DFT results

Q: What does r²SCAN give for Ca4Nb2O9 (P2_1/c, No. 14)?
A: The C44 is 67.2 GPa, the C55 is 77.3 GPa, the C66 is 64.9 GPa, the C15 is -1.5 GPa, the C25 is 5.1 GPa and the C35 is 2.9 GPa.